Calculated properties

SnGe3O8 (Immm), interstitial Ge | DD-RSH-CAM (remark: further charges may be stable) | (2+/4+) CTL above the VBM: 3.18 eV | (2+/4+) CTL below the CBM: 1.48 eV | (+/2+) CTL above the VBM: 4.59 eV | (+/2+) CTL below the CBM: 0.07 eV | (0/+) CTL above the VBM: 4.64 eV | (0/+) CTL below the CBM: 0.02 eV
BiInS3 (Pnma, No. 62), antisite In on the Bi sublattice | hybrid DFT (HSE06) (remark: further charges may be stable) | (0/2+) CTL above the VBM: 0.23 eV | (0/2+) CTL below the CBM: 1.94 eV | (2−/0) CTL above the VBM: 2.16 eV | (2−/0) CTL below the CBM: 0.01 eV
PbB4O7 (Pmn2_1, No. 31), O vacancy, 2a site at (0, 0.76, 0.39) | DD-RSH-CAM (remark: further charges may be stable) | (0/2+) CTL above the VBM: 4.76 eV | (0/2+) CTL below the CBM: 2.12 eV
Cu2HgSiTe2S2 (C2, No. 5), P-on-Si substitution | hybrid DFT (HSE06) | (0/+) CTL above the VBM: 1.01 eV | (0/+) CTL below the CBM: 0.00 eV